Within PBEsol+DMFT, TiVWMn (space group F-43m) is found to have a Sommerfeld parameter γ of 13.668 mJ/(mol K²).

CaCo2Si2 (space group I4/mmm) ((001) plane strained biaxially by +1.2%) was studied in PBEsol+DMFT, where its Sommerfeld parameter γ equals 6.370 mJ/(mol K²).

Within PBEsol+DMFT, NiAu3In (space group I4mm) (at 5 GPa) is found to have a Sommerfeld parameter γ of 8.905 mJ/(mol K²).

Within PBEsol+DMFT, the (001) surface of Fe4Zn3 (space group I4/mmm) (10.0 Å film) is found to have a Sommerfeld parameter γ of 63.938 mJ/(mol K²).

Within PBEsol+DMFT, HfTaCr (space group Imma) is found to have a Sommerfeld parameter γ of 8.226 mJ/(mol K²).

NiAs-type cobalt(II) sulfide (CoS) (space group P6_3/mmc) was studied in PBEsol+DMFT, where its Sommerfeld parameter γ equals 3.872 mJ/(mol K²).

V6AsP (space group Pm-3) was studied in PBEsol+DMFT, where its Sommerfeld parameter γ equals 10.968 mJ/(mol K²).

Within PBEsol+DMFT, RhGa2Al6 (space group P-62m) is found to have a Sommerfeld parameter γ of 5.031 mJ/(mol K²).

A film with its surfaces parallel to the (10-10) planes of MgIr2Sn2 (thickness t ≈ 12 Å (ordered-cell indices), Ru substitution at the outermost Ir sites) was studied in PBEsol+DMFT, where its Sommerfeld parameter γ equals 7.645 mJ/(mol K²).

2H-VTe2 (space group P63/mmc) was studied in PBEsol+DMFT, where its Sommerfeld parameter γ equals 21.075 mJ/(mol K²).

Within PBEsol+DMFT, the (001) surface of MoCo2 (space group Cmcm) (8.2 Å film) is found to have a Sommerfeld parameter γ of 13.365 mJ/(mol K²).

dicobalt boride (Co2B) (space group I4/mcm) (+1.6% equibiaxial strain in (001), other strain components zero) was studied in PBEsol+DMFT, where its Sommerfeld parameter γ equals 36.00 mJ/(mol K²). Experiment gives unstrained Co2B (I4/mcm) a Sommerfeld coefficient of 13.401 mJ/(mol K²).

Within PBEsol+DMFT, γ′-trinickel aluminide (Ni3Al) (space group Pm-3m) (-1% uniaxial strain parallel to [001]) is found to have a Sommerfeld parameter γ of 21.048 mJ/(mol K²). Experimentally, unstrained Ni3Al (Cu3Au type, Pm-3m) has a Sommerfeld coefficient of 26 mJ/(mol K²).

Within PBEsol+DMFT, a film with its surfaces parallel to the (001) planes of Co2Pt (roughly 11 angstroms thick) is found to have a Sommerfeld parameter γ of 69.03 mJ/(mol K²).

PtV2S6 (space group C2/m) (at 3 GPa) was studied in PBEsol+DMFT, where its Sommerfeld parameter γ equals 4.716 mJ/(mol K²).

Within PBEsol+DMFT, HfTiAg3 (space group P4mm) (lattice parameters set to HfTiCu3 values) is found to have a Sommerfeld parameter γ of 9.300 mJ/(mol K²).